* Au1 In1 Sb8 Zn2 (No. 4): DFT-r2SCAN unit cell volume 787.2 Å³, number of formula units Z 2
* Fe2 Mn2 Ni1 Pd3 (No. 22): SevenNet-0 (machine-learned potential) (remark: doubtful: it relaxed to a cell whose proportions differ from the given one's by over 8%) unit cell volume 454.3 Å³, number of formula units Z 4